DFT results

At the HSE06 hybrid DFT level, CrSe [P4/nmm] shows a calculated band gap Eg of 0.77 eV.

According to DFT (PBEsol), AlBPSb [P3m1, no. 156] (remark: doubtful) has an average high-frequency dielectric constant of 10.75, an average κL at 300 K of 70.06 W m-1 K-1, a basal-plane (⊥ c) lattice thermal conductivity at T = 300 K of 82.24 W m-1 K-1, a lattice thermal conductivity in the c direction at 300 K of 45.68 W m-1 K-1, an average lattice thermal conductivity of the isotopically pure crystal at 300 K of 72.47 W m-1 K-1 and a long-wavelength index of refraction (isotropic average) of 3.279.